monoclinic Pb4CdSe2Te3 [Cm], neutral Te antisite on the Pb site (site 1 of 4), relative to the pure elements, supercell of 30 atoms by PET-MAD-S 1.6 (machine-learned potential) -> formation energy 2.02 eV
cubic ZnMn2S4 [Fd-3m], neutral S-site vacancy, S-rich by DFT (r2SCAN) -> formation energy 1.49 eV
HfTa5Mo6 [Immm], neutral O interstitial, 24-atom cell, from the pure elements by DFT (r2SCAN) -> formation energy -3.15 eV
C15 YIr2, neutral Y-site vacancy, Y-rich by DFT (r2SCAN) -> formation energy 3.46 eV
orthorhombic Pd2B [Pnnm], neutral Pd-site vacancy, Pd-rich by DFT (r2SCAN) -> formation energy 2.20 eV
orthorhombic HgZn2S3 [Fdd2], neutral Zn-site vacancy, 8a position, fractional coordinates 0, 0, 1.0, zinc-rich environment by DFT (r2SCAN) -> formation energy 3.81 eV
orthorhombic Ru3Rh2CoAl6 [Immm], neutral Rh-site vacancy, relative to the pure elements, supercell of 24 atoms by r2SCAN+rVV10 -> formation energy 3.17 eV
Y3Pt2Ni [P21/m], neutral Pt-on-Ni antisite, 24-atom cell, from the pure elements by DFT (r2SCAN) -> formation energy -1.88 eV